Calculated properties

When orthorhombic Sc3HfN4 [Cmmm] is calculated with r2SCAN, the cell volume (16 atoms) is 182.4 Å³.